Simulation summary

Within r2SCAN meta-GGA, the triclinic KGdMo2O8(01-1) surface (outermost layer O, subsurface 2 O) is found to have a direction-averaged surface stress (tensile positive) of 0.4 N/m.

the La3Al4Ge6(10-13) surface (P-3m1, trigonal) (outermost layer Al, subsurface Al and LaGe2) was studied in r2SCAN meta-GGA, where its direction-averaged surface stress (tensile positive) equals 0.5 N/m.

the LaPd2Si2(001) surface (I4/mmm, tetragonal) (outermost layer half a layer of La, subsurface Si) was studied in r2SCAN meta-GGA, where its direction-averaged surface stress (tensile positive) equals 1.1 N/m.

Within r2SCAN meta-GGA, the AgIrF6(10-14) surface (R-3, rhombohedral) (outermost layer F, subsurface F) is found to have a direction-averaged surface stress (tensile positive) of 0.4 N/m.

Within r2SCAN meta-GGA, the chalcopyrite AgGaSe2(102) surface (outermost layer Se, subsurface Ag2Ga2Se2) is found to have a direction-averaged surface stress (tensile positive) of 0.3 N/m.

the tetragonal BaNi2P4(110) surface (outermost layer half a layer of Ba, subsurface 2 P) was studied in r2SCAN meta-GGA, where its direction-averaged surface stress (tensile positive) equals -0.3 N/m.

The (101) surface of InO (I4/mmm) (ending in O over In) was studied in r2SCAN meta-GGA, where its direction-averaged surface stress (tensile positive) equals 0.8 N/m.

the Zr5BN4(100) surface (I4/m, tetragonal) (outermost layer half a layer of ZrB, subsurface ZrN) was studied in r2SCAN meta-GGA, where its direction-averaged surface stress (tensile positive) equals 1.7 N/m.

Within r2SCAN meta-GGA, the Ca3Au(100) surface (Pnma, orthorhombic) (outermost layer Ca, subsurface Au) is found to have a direction-averaged surface stress (tensile positive) of 0.4 N/m.

Within r²SCAN+U, the TiWO4(111) surface (Cmmm, orthorhombic) (outermost layer 2 O, subsurface TiW) is found to have a direction-averaged surface stress (tensile positive) of 0.8 N/m.

Within r2SCAN meta-GGA, the Ti4C3N(110) surface (Pm-3m, cubic) (outermost layer half a layer of Ti2C2, subsurface Ti2CN) is found to have a direction-averaged surface stress (tensile positive) of 0.5 N/m.

Within r²SCAN+rVV10, the CsTmSiS4(001) surface (P2_12_12_1, orthorhombic) (outermost layer Cs, subsurface S) is found to have a direction-averaged surface stress (tensile positive) of 0.1 N/m.